Computed values

Calculations on Y6CuTe2 (space group P-62m) with r²SCAN+rVV10 yield a nearest neighbours (Y–Cu) of 2.84 Å and a nearest neighbours (Y–Te) of 3.23 Å.
With r²SCAN+U+rVV10, we obtain for MnF2·2H2O (space group C2/m, no. 12) an energy above hull of 6 meV/atom and a density of 2.70 g/cm³.
With r²SCAN+rVV10 with HSE06 band edges, we obtain for a MnS(100) (Fm-3m)/AgInSe2(110) (I-42d) heterostructure a valence offset (film less substrate) of -0.0362 eV and a conduction offset (film less substrate) of 1.90 eV.
Calculations on Al2InY6 (space group Immm, no. 71) with DFT-r2SCAN (remark: metallic, and in good metals electrons carry most of the heat) yield a bulk over shear modulus of 1.53, a longitudinal sound speed of 4.71 km/s, a transverse sound speed of 2.79 km/s, a mean sound speed of 3.09 km/s, a Debye temperature of 301 K and a minimum lattice thermal conductivity of 0.61 W/(m K).